Calculated properties

- B8 aluminum phosphide: r2SCAN share of the equilibrium shape on {0001} 0.0 %